Within r2SCAN+rVV10, antimony(0001)/FeB-structured zirconium monosilicide (210) is found to have a work of separation of 1.02 J/m², a work of adhesion (at most twice the metal's surface energy) of 0.60 J/m², a contact angle of 0 degrees and a spacing of 2.31 Å.

a rubidium calcium fluoride (100) [Pm-3m]/boron oxide (01-11) [P3121] junction was studied in r2SCAN+rVV10, where its work of separation equals 0.855 J/m², its shortest distance across equals 1.44 Å and its interface dipole equals -1.73 eV.

a molybdenum phosphide (0001) [P-6m2]/FeCo(110) [Pm-3m] junction was studied in r2SCAN+rVV10, where its work of separation equals 4.92 J/m², its shortest distance across equals 2.39 Å and its contact potential equals -0.792 eV.

Pbam Bi2Al4O9(100) on Cmc21 Bi2GeO5(100), fit 2 was studied in r2SCAN+rVV10, where its work of separation equals 0.911 J/m², its shortest distance across equals 1.81 Å and its interface dipole equals -1.47 eV.

Within r2SCAN+rVV10, P42/mnm V8N(210) on P4/mmm PdHg(101) is found to have a work of separation of 3.69 J/m², a shortest distance across of 2.56 Å and a contact potential of -0.582 eV.

P4/nmm LiOH(001) on F-43m BeS(110), fit 2 was studied in r2SCAN+rVV10, where its work of separation equals 0.182 J/m², its shortest distance across equals 2.38 Å and its interface dipole equals -0.164 eV.

Within r2SCAN+rVV10, a Cu2ZnSiTe4(001) [I-42m]/lanthanum oxyfluoride (001) [P4/nmm] junction is found to have a work of separation of 0.509 J/m², a shortest distance across of 2.22 Å and an interface dipole of -0.356 eV.

rhenium(0001)/rock salt-structured zirconium carbide (110) was studied in r2SCAN+rVV10, where its work of separation equals 4.74 J/m², its work of adhesion (at most twice the metal's surface energy) equals 4.74 J/m², its contact angle equals 61.4 degrees and its spacing equals 1.66 Å.